First-principles data

Crystal; Symmetry; Functional; Result
nickel vanadium oxide NiV2O6; P2/m, no. 10; r2SCAN+U; "cell volume 214.7 Å³; number of formula units Z 2"
ZrWSe2S2; P3m1, no. 156; PBE+D3(BJ); conventional cell volume (Z = 1) 123.7 Å³
Sr2SbBr; I41/amd; PET-OMAD-S (machine-learned potential); "cell volume V 555.8 Å³; number of formula units Z 4"
C10H18Br2N4S2Sn; P-1, no. 2; r2SCAN+D3(BJ); "unit-cell volume 413.7 Å³; number of atoms in the cell 37"
cesium thallium telluride CsTlTe; Pnma, no. 62; DFT-r2SCAN; "volume of the unit cell (Z = 4) 528.6 Å³; volume per atom 44.05 Å³"
Rb2PtH3I3; P31m, no. 157; r2SCAN+rVV10; volume of the unit cell (9 atoms) 259.7 Å³
Ag2Zr2Zn; I4/mmm; DFT-PBEsol; "conventional cell volume (Z = 2) 180.3 Å³; volume per atom 18.03 Å³"
calcium rhodium germanide Ca4RhGe; C2/c, no. 15; DFT-r2SCAN; "unit-cell volume 678.2 Å³; number of atoms in the cell 24; volume per atom 28.26 Å³"